Calculated properties

1. Co5ZnGa4 in P4/mmm, #123: r2SCAN bulk modulus K 159 GPa